Computed values

* tetragonal HfIrIn5 (No. 123): PET-OMat-S (machine-learned potential) unit cell volume 155.9 Å³, number of formula units Z 1
* tetragonal ZnBe4Te5 (No. 82): r2SCAN unit cell volume 474.6 Å³, number of formula units Z 2
* Nb3Mn2Si (Fd-3m): PBE unit cell volume 1426 Å³, number of formula units Z 16, volume per atom 14.85 Å³
* Ag2OsNbO6 (C2): r2SCAN unit cell volume (20 atoms) 275.4 Å³
* Cd2CrO4 (Pbam): PBE+U unit cell volume (Z = 2) 169.7 Å³
* orthorhombic Sc3HfZr2Ru3Ir3 (No. 44): r2SCAN+SOC unit cell volume 405.6 Å³, number of atoms in the cell 24, volume per atom 16.90 Å³
* rhombohedral RbLiSr2I6 (No. 146): r2SCAN+rVV10 unit cell volume (hexagonal axes, 30 atoms) 1312 Å³
* cubic YCd3 (No. 221): PBE unit cell volume 97.28 Å³, number of formula units Z 1
* orthorhombic Cu5Ge2 (No. 63): r2SCAN unit cell volume 370.4 Å³, number of atoms in the cell 28, volume per atom 13.23 Å³
* triclinic C20H14I2N4O2 (No. 2): r2SCAN+rVV10 unit cell volume 497.3 Å³, number of atoms in the cell 42, volume per atom 11.84 Å³
* tetragonal NbOs2Ir (No. 123): r2SCAN unit cell volume (4 atoms) 59.40 Å³
* rhombohedral La2Mn2Co15 (No. 166): r2SCAN unit cell volume (hexagonal axes) 766.1 Å³, number of atoms in the cell 57